| formula | symmetry | system | theory | remark | result |
|---|---|---|---|---|---|
| Nd₃AgSiS₇ | P6₃, no. 173 | absolute temperature 600 K | r²SCAN | - | median speed of heat-carrying phonons along the highest-κ direction 1.8 km/s; median τ of heat-carrying phonons along the κ_max direction 5.3 ps |
| C4Cl4S3 | P-1 | - | rVV10 | - | K0 14 GPa |
| La4Cd3Tl | R-3m | - | r²SCAN | - | magnetic moment 0.24 μ_B/atom |
| cubic Sc2O3 | Ia-3 | N on O's site next to Si on Sc's site | HSE06 | - | binding energy for EF at midgap (positive = bound) 0.76 eV; binding energy for EF at the CBM (positive = bound) 0.49 eV; binding energy for neutral pair from neutral constituents (positive = bound) 3.93 eV |
| SnSi₂O₆ | C2/c, no. 15 | absolute temperature 300 K | r²SCAN | - | median mean free path (MFP) of heat-conducting phonons 74 nm; median group velocity vg of the heat carriers 3.5 km/s; median heat-carrier lifetime 19 ps |
| TiTa₃Nb₆ | P2₁/m, no. 11 | - | r²SCAN | - | formation energy per atom 0.02 eV/atom |
| V4ZnSnC2 | P-6m2 | - | r²SCAN | - | lowest ω_opt(Γ) (< 0 if imaginary) 83.35 cm-1 |
| AgVF₆ | C2/m, no. 12 | - | r²SCAN | - | formation energy per atom -2.55 eV/atom |
| YbNi₂H₆ | P6/mmm, no. 191 | - | r²SCAN | - | unscreened Drude plasma energy 2.34 eV; lowest volume plasmon energy Ep 1.75 eV; width of the transparent window on the high-energy side of the plasmon 0.00 eV; solar absorptance at zero transmittance 60 %; light transmittance τv of a 10 nm layer 66 %; average imaginary part of the interband relative permittivity (800–2500 nm) 11 |
| KNaGdNbO₅ | P4/nmm, no. 129 | - | HSE06 | without scattering by spins | phonon thermal conductivity along a at room temperature from the BTE with HSE06 force constants 2.74 W m-1 K-1; κL along b at room temperature (BTE, HSE06) 2.74 W m-1 K-1; κL along c at room temperature (HSE06, phonon BTE) 1.77 W m-1 K-1; mean lattice contribution to the thermal conductivity at room temperature with all elements monoisotopic (Boltzmann equation, HSE06) 2.42 W m-1 K-1; κL along the highest-κL direction (BTE, HSE06, 300 K) 2.74 W m-1 K-1 |
| Nb₃N₂ | Pbcn, no. 60 | - | r2SCAN+rVV10 | - | magnetic moment 0.00 μ_B/atom |
| Pt₃Sb | I4/mmm, no. 139 | conduction electrons | HSE06 + spin-orbit coupling | - | maximum power factor per unit relaxation time (PF/τ) at room temperature 0.22 ×10¹⁰ W/(m K² s); maximum power factor per unit relaxation time (PF/τ) at 600 K 0.38 ×10¹⁰ W/(m K² s); maximum power factor per unit relaxation time (PF/τ) at 900 K 0.45 ×10¹⁰ W/(m K² s) |
| SrYIn | P4/nmm, no. 129 | - | r²SCAN | - | cell volume per atom 36.1 Å3/atom |
| Sc₄PdPt₂Au | R3̄m, no. 166 | - | r²SCAN | metallic, and in good metals electrons carry most of the heat | B/G 3.15; longitudinal sound velocity vL 4.36 km/s; sound velocity vT (shear mode) 2.06 km/s; average sound velocity 2.32 km/s; Debye temperature θD 262 K; glass limit of κ_lat 0.68 W m-1 K-1 |
| ThSnNSeI | Pmmn, no. 59 | temperature: 600, bands: hse06, carriers: holes, doping: 19 | phonons at Γ and the response to a field (r2SCAN+rVV10) | - | effective polar-optical-phonon (POP) energy 23 meV |
| Ca₂CuRh₃O₈ | Cm, no. 8 | - | PBEsol+U | - | high-frequency dielectric constant 12.6; phonon contribution to the static permittivity 4.88; real part of the refractive index 3.54; Δn 1.839; normal-incidence reflectance below the band gap 0.313; electronic polarizability 33.2 Å³ per formula unit |